First-principles data

When CsAgCdS2 (P2/c) is calculated with r2SCAN, the volume is 28.7 Å³/atom. We ran r2SCAN+U on Ca₂InMoO₆ (C2/m) and found that its elastic constant (C44) is 71.3 GPa, its elastic constant (C55) is 76.3 GPa, its elastic constant (C66) is 47.8 GPa, its elastic constant (C15) is 3.2 GPa, its elastic constant (C25) is -20.9 GPa and its elastic constant (C35) is -30.5 GPa. When an O vacancy defect (Vac_O) in Sc₃Ga₅O₁₂ (Ia-3d) is calculated with HSE06 (remark: further charges may be stable), the transition level above valence band (+2/0) is 2.99 eV and the transition level below conduction band (+2/0) is 2.46 eV. We ran r2SCAN on Ca₃Mg₄Sn₄ (Immm) and found that its states at Fermi level with spin-orbit coupling is 0.14 per eV per atom. When Ni2Fe3Sn(PO4)6 (R3) is calculated with r2SCAN, the sizes of spin moments (with spin-orbit coupling, Ni) is 1.70 μB and the net spin moment (with spin-orbit coupling) is 17.99 μB per formula unit. We ran r2SCAN on Tl₂CuAsO₄ (P2₁) and found that its powder d is 4.26 pm/V, its largest d with pump and harmonic polarised alike is 9.31 pm/V and its Miller ratio is 0.079 pm/V. When RhIr2Mg3 (P4/mmm) (on the lattice of RhNi2Mg3) is calculated with PBEsol (remark: without LO-TO splitting), the top optical phonon is 361 cm-1. When CsRbNa₄AsP (C2) is calculated with HSE06, the volume is 32.0 Å³/atom. When Li2YScS4 (P2/m) is calculated with HSE06, the calculated band gap is 2.67 eV. We ran r2SCAN+rVV10 on Fr2KLuI6 (Fm-3m) and found that its volume is 48.0 Å³/atom. When CaSc₂Se₄ (P2/m) is calculated with r2SCAN+rVV10, the gap slope with pressure is -40.1 meV/GPa, the calculated gap slope with log volume is 2.07 eV, the calculated least direct gap slope with log volume is 2.07 eV and the hydrostatic bulk modulus is 51.6 GPa. We ran r2SCAN on Mg₂Ir₃Si (R-3m) and found that its plasma frequency is 3.64 eV, its rms Fermi velocity is 3.22 ×10⁵ m/s, its resistivity times mean free path is 13.7 ×10⁻¹⁶ Ω m², its lowest plasma frequency is 2.95 eV, its highest plasma frequency is 4.74 eV and its resistivity times mean free path along best axis is 9.24 ×10⁻¹⁶ Ω m². When CsNaSn₂Sb₂ (P-3m1) is calculated with r2SCAN (remark: doubtful), the lowest optical phonon at the zone centre (negative if imaginary) is -91.80 cm⁻¹. When CuPtF₆ (P-1) (absolute temperature 600 K) is calculated with r2SCAN, the lattice thermal conductivity within one 100 nm grain (a) is 1.6 W/(m K), the lattice thermal conductivity within one 100 nm grain (b) is 1.6 W/(m K) and the lattice thermal conductivity within one 100 nm grain (c) is 1.7 W/(m K). We ran r2SCAN on monoclinic 6H-perovskite Ba₃CaIr₂O₉(010) surface (top layer a half-occupied layer of Ba₂Ca₂, then O) and found that its mean surface energy is 1.00 J/m² and its mean tensile surface stress averaged over directions is 0.8 N/m. When Sr3GeH2 (Cmcm) is calculated with r2SCAN+rVV10, the electron density of states mass is 0.36 m_e, the effective density of conduction states at 300 K is 5.4e+18 per cm³, the distance to the next conduction band is 0.63 eV, the hole mass is 1.1 m_e, the hole density of states mass is 1.7 m_e and the effective density of valence states at 300 K is 5.6e+19 per cm³. When a neutral B vacancy defect (Vac_B) in AlB2-type TaB₂ (B-rich) is calculated with r2SCAN, the defect formation energy is -0.59 eV. When Au₇CuAl₂ (I4/mmm) is calculated with PBEsol (remark: without LO-TO splitting), the top optical phonon is 317 cm-1. We ran r2SCAN+U shifted to the HSE06 gap on Sr₃Sn₂MoO₉ (C2/m) and found that its refractive index at 589 nm (at 26° from a) is 2.04, its refractive index at 589 nm (at 27° from c) is 2.11 and its refractive index at 589 nm (along b) is 2.11. When Zr₃Fe₂Pd (P4/mmm) is calculated with r2SCAN + spin-orbit coupling, the orbital moments (spins along c, Fe) is 0.037 μB. When Ba₄SSe₃ (R-3m) is calculated with LDA, the mean electron mass is 0.39 m_e. We ran r2SCAN on Ca₃Au₂In (P4/mmm) and found that its width of hyperbolic range is 0.00 eV and its mean interband ε2 from 800 to 2500 nm is 24. We ran r2SCAN on Co₆Ga₅Ge (Cmmm) and found that its shear modulus is 86.9 GPa, its Young's modulus is 226 GPa, its Poisson ratio is 0.30, its density is 9.17 g/cm³, its hydrostatic bulk modulus is 186 GPa and its universal anisotropy index is 0.37. We ran r2SCAN+rVV10 on Ba₂FeTe₃ (Pnma) and found that its energy above hull is 46 meV/atom, its cohesive energy is 4.21 eV/atom, its density is 5.57 g/cm³ and its formation energy with spin-orbit coupling is -1.390 eV/atom. When NbSiAs (P4/nmm) is calculated with r2SCAN, the field gradient Vzz (As) is 2.13 ×10²¹ V/m², the field gradient's asymmetry (As) is 0.00, the quadrupole coupling size (As) is 16.0 MHz and the highest NQR line (As) is 8.02 MHz. When PtSiS (P2₁3) is calculated with r2SCAN, the Debye mean of the sound speeds is 3.61 km/s, the highest sound speed in any direction is 6.14 km/s, the lowest sound speed in any direction is 2.95 km/s, the acoustic impedance of a polycrystal is 49.4 MRayl and the least lattice thermal conductivity at 300 K by Cahill's model is 0.93 W/(m K). When ScZr₅ (Cm) is calculated with SevenNet-0 (machine-learned potential), the energy of formation is -0.01 eV/atom. We ran PBEsol on Zn₂ScNO₂ (Cmc2₁) and found that its elastic Debye temperature is 390.9 K. We ran r2SCAN on YTiCo (P4/nmm) and found that its absorption of a small sphere in water (400 to 700 nm) is 12 μm²/μm³ and its absorption of a small sphere in water (700 to 1350 nm) is 5.1 μm²/μm³. We ran r2SCAN with HSE06 band edges on Cr replacing Ta (Cr_Ta) in B-Ta₂O₅ (C2/c) and found that its unpaired electrons (charge +1) is 0.00, its unpaired electrons (charge 0) is 1, its unpaired electrons (charge -1) is 2 and its unpaired electrons (charge -2) is 3. When C6H6N2O2S (P21/c) is calculated with r2SCAN+rVV10, the electron mass (along b) is 8.6 m_e, the electron mass (along c) is 12 m_e and the electron mass (normal to the bc plane) is 47 m_e. When the neutral Ag self-interstitial (Agᵢ) in Ag₅F₃Br₂ (C2/m) (30-atom host supercell) is calculated with r2SCAN, the largest shift of a host atom is 1.008 Å.